ordered CuAlSe<sub>1.5</sub>S<sub>0.5</sub> (space group #5)
functional: r2SCAN
largest linear electro-optic coefficient: 0.71 pm/V